Calculated properties

When triclinic Co3Pd2O9 (space group P-1, no. 2) is calculated with r2SCAN, the volume of the unit cell (28 atoms) is 263.2 Å³.